- SrPtZnSi2 (space group I-4m2): r²SCAN absolute value of eQV_zz/h at the zinc nucleus 5.16 MHz, highest-frequency Zn NQR line 1.55 MHz, electric field gradient Vzz at Si 1.07 ×10²¹ V/m²
- RbNaAgF6 (space group No. 5): r²SCAN absolute value of eQV_zz/h at the sodium nucleus 2.10 MHz, highest-frequency Na NQR line 1.10 MHz, electric field gradient Vzz at Ag -19.6 ×10²¹ V/m², asymmetry parameter η of the Ag EFG tensor 0.02
- TlDyCdCl6 (space group No. 163): r2SCAN+rVV10 absolute value of eQV_zz/h at the chlorine nucleus 10.6 MHz, highest-frequency Cl NQR line 5.68 MHz
- Rb6OI2Cl2 (space group No. 12): r2SCAN+rVV10 absolute value of eQV_zz/h at the iodine nucleus 73.4 MHz, highest-frequency I NQR line 21.7 MHz, electric field gradient Vzz at Cl 0.64 ×10²¹ V/m², asymmetry parameter η of the Cl EFG tensor 0.89, absolute value of eQV_zz/h at the chlorine nucleus 1.27 MHz, highest-frequency Cl NQR line 0.716 MHz
- CaLaNS (space group No. 160): r²SCAN absolute value of eQV_zz/h at the lanthanum nucleus 33.1 MHz, highest-frequency La NQR line 7.08 MHz, electric field gradient Vzz at N 1.09 ×10²¹ V/m², asymmetry parameter η of the N EFG tensor 0.00, absolute value of eQV_zz/h at the nitrogen nucleus 0.537 MHz, highest-frequency N NQR line 0.403 MHz
- SrCoCmO4 (space group No. 107): r2SCAN+U absolute value of eQV_zz/h at the cobalt nucleus 24.8 MHz, highest-frequency Co NQR line 5.30 MHz
- SrGa2Te2Se2 (space group No. 66): r2SCAN+rVV10 absolute value of eQV_zz/h at the gallium nucleus 8.03 MHz, highest-frequency Ga NQR line 4.04 MHz, electric field gradient Vzz at Te -34.7 ×10²¹ V/m², asymmetry parameter η of the Te EFG tensor 0.61, electric field gradient Vzz at Se -21.5 ×10²¹ V/m², asymmetry parameter η of the Se EFG tensor 0.38
- C9H9N3O6RbS2V (space group P-1): r2SCAN+rVV10 absolute value of eQV_zz/h at the vanadium nucleus 8.58 MHz, highest-frequency V NQR line 1.79 MHz
- BaCa2Mg (space group No. 139): r²SCAN absolute value of eQV_zz/h at the magnesium nucleus 1.21 MHz, highest-frequency Mg NQR line 0.363 MHz
- Ga2Al2Sn (space group No. 127): r²SCAN absolute value of eQV_zz/h at the aluminum nucleus 3.19 MHz, highest-frequency Al NQR line 0.915 MHz, electric field gradient Vzz at Sn -10.9 ×10²¹ V/m², asymmetry parameter η of the Sn EFG tensor 0.00
- C16H13IN2O (space group No. 2): r2SCAN+rVV10 absolute value of eQV_zz/h at the iodine nucleus 1772 MHz, highest-frequency I NQR line 531 MHz
- CuAl (space group No. 51): r²SCAN absolute value of eQV_zz/h at the aluminum nucleus 1.47 MHz, highest-frequency Al NQR line 0.409 MHz
- K3InSb2 (space group Ibam): r2SCAN+rVV10 absolute value of eQV_zz/h at the antimony nucleus 333 MHz, highest-frequency Sb NQR line 99.5 MHz
- Sc12Co6In (space group Im-3): r²SCAN absolute value of eQV_zz/h at the cobalt nucleus 56.2 MHz, highest-frequency Co NQR line 11.3 MHz, electric field gradient Vzz at In 0.00 ×10²¹ V/m²
- BaAu2SbAs (space group No. 11): r2SCAN+rVV10 absolute value of eQV_zz/h at the antimony nucleus 93.3 MHz, highest-frequency Sb NQR line 26.3 MHz, electric field gradient Vzz at As -12.9 ×10²¹ V/m², asymmetry parameter η of the As EFG tensor 0.31, absolute value of eQV_zz/h at the arsenic nucleus 97.3 MHz, highest-frequency As NQR line 49.4 MHz
- Rb2ZrSi3O9 (space group P63/m): r²SCAN absolute value of eQV_zz/h at the zirconium nucleus 8.63 MHz, highest-frequency Zr NQR line 2.59 MHz, electric field gradient Vzz at Si 3.32 ×10²¹ V/m², asymmetry parameter η of the Si EFG tensor 0.93